B2 CoFe (Pm-3m, no. 221) was studied in PBEsol+DMFT, where its long-time d-shell moment in the paramagnet (maximum over sites) equals 2.416 μ_B and its maximum instantaneous local moment of a d shell equals 2.681 μ_B.
Within r²SCAN with spin–orbit coupling, RhGa3 (P4_2/mnm, no. 136) (remark: The undoped crystal's own electrons and holes change the coefficient by 10 μV/K or more up to 10²¹ per cm³ at 300 K, up to 10²¹ at 600 K and up to 10²¹ at 900 K, and the second set's often at heavier doping and lower temperature too. Those values, of which some even have their sign reversed, hang on the overlap, and on giving electrons and holes the same relaxation time. HSE06 gives these bands no gap) is found to have a thermopower S (undoped, T = 300 K) of 2 μV/K, a thermopower S (undoped, T = 600 K) of -1 μV/K and a thermopower S (undoped, T = 900 K) of -11 μV/K.
SrAu2GeSe4 (I222, no. 23) was studied in HSE06 with spin–orbit coupling, where its S (undoped, τ ∝ 1/DOS, 600 K) equals -26 μV/K and its S (undoped, τ ∝ 1/DOS, 900 K) equals 51 μV/K.
Within r2SCAN, La8O8Te3Se (P4/mmm, no. 123) is found to have a Pugh ratio (K/G) of 2.88, a P-wave velocity VP of 4.07 km/s, a sound velocity vT (shear mode) of 1.98 km/s, an average speed of sound of 2.23 km/s, a Debye characteristic temperature of 236 K and a minimum phonon thermal conductivity of 0.57 W/(m K).
Within vdW-DF3-opt2, LaIn2Al2 (I4/mmm, no. 139) is found to have a cell volume per atom of 24 Å³ per atom.
Cd on As's site in NaCdAs (Pnma) (in the growth that favours it most) was studied in r²SCAN with HSE06 band edges, where its defect formation energy ΔHD,q (q = +1, EF = EV) equals 0.72 eV and its defect formation energy ΔHD,q (q = 0, EF = EV) equals 0.95 eV.
Within r2SCAN, a (116) slab of ScPd7 (I4/mmm, no. 139) is found to have a vacuum work function of 4.7 eV.
A (010) slab of RbCuBr2 (C2/c, no. 15) was studied in r²SCAN+rVV10, where its surface energy σ equals 0.2 J m-2.
Within r²SCAN+rVV10 and r²SCAN, Ba5P2O2 (Ima2, no. 46) is found to have a C44 of 23.4 GPa, a C55 of 15.8 GPa and a C66 of 20.0 GPa.
Within r2SCAN, ScNiPt2 (I4/mmm, no. 139) is found to have a cell volume per atom of 15 Å³ per atom.
iron(II) titanate (P-1, no. 2) was studied in HSE06, on the structure from r²SCAN+U, of the electrons alone, at long wavelengths, where its double refraction equals 0.171 and its index of refraction equals 2.296. In experiments on FeTiO3 (ilmenite, R-3), the refractive index is 2.7 (at 589 nm, in the basal plane).
LaIr2P2 (I4/mmm, no. 139) (under an applied pressure of 6 GPa) was studied in vdW-DF2, where its calculated Eg equals 0.0 eV.
Within HSE06, C8H8N2Br2 (C2/m, no. 12) is found to have a calculated Eg of 5.1 eV.
Within r²SCAN+U+rVV10, PbMn3Br8 (R-3m, no. 166) is found to have an electron mass m* in the basal (ab) plane of 1.8 m₀.
Within r²SCAN+U, a (11-1) slab of YMoO4 (C2/c, no. 15) (terminated by a half layer of O, with Mo beneath) is found to have a directionally averaged tensile surface stress of -1.4 N/m.
Within r²SCAN with HSE06 band edges, TiB on 3C-SiC(100) (remark: this method failed its lab check) is found to have an n-type SBH of 0.20 eV and a p-type SBH of 2.02 eV.
Au2HfTe3 (C2/m, no. 12) was studied in HSE06, where its calculated direct gap Eg^dir equals 0.81 eV, its calculated band gap with SOC equals 0.71 eV and its calculated smallest direct gap including spin–orbit coupling (SOC) equals 0.81 eV.
Within r2SCAN, La2CdO2Se2 (P4_2/nmc, no. 137) is found to have a Vzz at the La nucleus of 9.70 ×10²¹ V/m², a La quadrupolar asymmetry parameter ηQ of 0.03, a magnitude of the La quadrupole coupling constant of 48.3 MHz, a highest La NQR frequency of 10.4 MHz, a Vzz at the Cd nucleus of -3.39 ×10²¹ V/m² and a Cd quadrupolar asymmetry parameter ηQ of 0.00.
Ba2TaN3 (Cmce) was studied in r2SCAN, where its DOS effective mass md* of the conduction band equals 0.93 m₀, its effective density of states in the conduction band at 300 K equals 2.2e+19 per cm³, its CB1–CB2 separation equals 0.22 eV, its hole effective mass equals 1.9 m₀, its valence-band density-of-states effective mass equals 2.3 m₀ and its effective valence band density of states (300 K) equals 8.8e+19 per cm³.
Ti2Ni4Zn3 (C2/m, no. 12) was studied in r2SCAN, where its Ti 3d orbital occupancy per atom equals 3.1, its centre of gravity of the occupied Ti 3d states with respect to the Fermi energy equals -2.54 eV, its Ni 3d orbital occupancy per atom equals 8.9, its centre of gravity of the occupied Ni 3d states with respect to the Fermi energy equals -2.44 eV, its Zn 3d orbital occupancy per atom equals 9.9 and its centre of gravity of the occupied Zn 3d states with respect to the Fermi energy equals -7.78 eV.
P-6m2 MoP(10-10) on Pnma Sb2S3(100) was studied in r²SCAN+rVV10 (remark: this method failed a lab check: work of separation), where its work of separation (WoS) equals 0.330 J m-2.
Within r2SCAN, Pb7Sn3 (C2/m, no. 12) is found to have a frequency of the lowest Γ-point optical mode (negative values denote imaginary frequencies) of 19.66 cm^-1.
Within r²SCAN+U, Ruddlesden-Popper Sr3Fe2O6 is found to have a magnetization M of 0.0 μB/atom.
Ag3VTe4 (P-43m, no. 215) was studied in LDA, where its ΔHf equals -0.1 eV atom⁻¹.